Computed values

| Formula | Space group | Case | Theory | Reflectance at 589 nm [%] | Refractive index at 589 nm | Optical constant k at λ = 589 nm | Refractive index at 193 nm | Optical constant k at λ = 193 nm |
|---|---|---|---|---|---|---|---|---|
| MgPt2La2 | P4/mbm | - | r²SCAN-L | 44.49 | 2.373 | 2.392 | 1.075 | 2.008 |
| AlInNSb | P3m1 | - | BEEF-vdW | 26.19 | 3.066 | 0.290 | 1.405 | 2.418 |
| TaTi2C | Cmmm | - | MS2 | 51.72 | 3.155 | 2.979 | 1.650 | 2.261 |
| Ru2MoNb3 | P4/mmm | +1.5% uniaxial strain along [001] | r2SCAN | 64.41 | 4.407 | 4.505 | 0.971 | 3.121 |